Computed values

BaSi₆Y₂ [P6/mmm] was studied in r2SCAN, where its field gradient Vzz (Ba) equals 6.15 ×10²¹ V/m², its field gradient's asymmetry (Ba) equals 0.00, its quadrupole coupling size (Ba) equals 35.1 MHz, its highest NQR line (Ba) equals 17.5 MHz, its field gradient Vzz (Y) equals -1.65 ×10²¹ V/m² and its field gradient's asymmetry (Y) equals 0.00. A neutral Zn-on-Mg antisite in HfMgO₄Zn [Imma] (28-atom simulation cell, with respect to the elemental phases) was studied in HSE06 (remark: doubtful: it includes the strain energy of another functional's geometry), where its defect formation energy equals 2.8 eV. AgGaSeTe [Cc] was studied in r²SCAN+rVV10 and r²SCAN, where its strongest infrared line equals 235 cm-1, its strongest infrared line's intensity equals 167 km/mol, its total infrared intensity equals 604 km/mol and its highest polar longitudinal frequency equals 255 cm-1. AgBa₂CuF₂S₂ [P-4m2] was studied in r2SCAN, where its electrons per atom (filled shells, S 3p) equals 5.1, its band centre from the valence band top (filled shells, S 3p) equals -2.90 eV, its electrons per atom (filled shells, F 2p) equals 5.7 and its band centre from the valence band top (filled shells, F 2p) equals -5.15 eV.